First-principles data

| Crystal | Symmetry | System | Method | Remark | Electron effective mass [m0] |
|---|---|---|---|---|---|
| AgAl3As2Te2 | #115 | carriers: electrons | HSE06 with spin-orbit coupling where it matters, over all directions | - | 0.41 |
| K3NbO2S2 | Fmm2 | - | r2SCAN+rVV10 | - | 1.60 |
| Na3YSc2Se6 | C2/m | - | r2SCAN meta-GGA | - | 0.71 |
| Sr2Ac3N3H4 | I4/mmm | - | r2SCAN, without spin-orbit coupling, over all directions | - | 0.39 |
| Ba3Lu2O5Se | #123 | - | r2SCAN meta-GGA | - | 0.54 |
| AlGaS2Te | Imm2 | 1 + 1 superlattice | DFT (PBEsol) | - | 0.34 |
| AgAlSe2 | #115 | - | r2SCAN+rVV10 | - | 0.17 |
| Sr3AgSbO6 | #167 | - | r2SCAN meta-GGA | - | 0.39 |
| C3H12N12O3 | #2 | - | r2SCAN+rVV10 | - | 17.00 |
| andalusite-type Al2GeO5 | - | - | r2SCAN meta-GGA | - | 0.42 |
| PbZn3Se4 | R3m | - | HISS+SOC | - | 0.65 |
| ordered Mg0.5Zn0.25Cd0.25Se | #82 | - | r2SCAN meta-GGA | - | 0.18 |
| NaPdUSe3 | #63 | - | r2SCAN meta-GGA | - | 2.20 |
| Na2MnRh2Se6 | #12 | - | r2SCAN meta-GGA | - | 2.10 |
| CsCrP2Se4S3 | C2 | - | r2SCAN+rVV10 | - | 3.60 |
| Co4Sb4SeS3 | R3 | on the lattice of Ir4Sb4SeS3 | r2SCAN meta-GGA | - | 3.02 |
| Rb3LuCl6 | #148 | - | r2SCAN+rVV10 | - | 0.50 |
| CsUVO6 | #14 | - | r2SCAN meta-GGA | - | 6.00 |
| Rb8As2Se | #71 | - | r2SCAN+rVV10 | - | 0.22 |
| Cu2V2O7 | Fdd2 | - | r2SCAN meta-GGA | - | 15.00 |
| C10H2N4O8Pb3 | C2/c | - | r2SCAN+rVV10 | - | 3.40 |
| C9H9ClO3 | #4 | external pressure of 0.5 GPa | r2SCAN meta-GGA | doubtful | 5.82 |
| CSe2 | #205 | external pressure of 1.5 GPa | rVV10 | - | 1.45 |
| Na2UO4 | #55 | - | r2SCAN meta-GGA | - | 13.00 |
| InGa4N5 | Cm | at 1.5 GPa | DFT (PBEsol) | - | 0.12 |
| SiGe3S4Se4 | Imm2 | - | r2SCAN+D3(BJ) | - | 0.27 |
| ZnGaAlTe3Se | #1 | - | r2SCAN+rVV10 | - | 0.44 |
| MgZnMo2N4 | P-3m1 | - | EV93 | - | 0.73 |
| ZrWMoO8 | R3 | - | r2SCAN meta-GGA | - | 2.80 |
| Si2Se3S | C2 | - | PBEsol+D3(BJ) | - | 0.41 |
| Sc4SnO8 | #12 | - | r2SCAN+D3(BJ) | - | 0.76 |
| Ca(AsF6)2 | #115 | - | r2SCAN+rVV10 | - | 0.85 |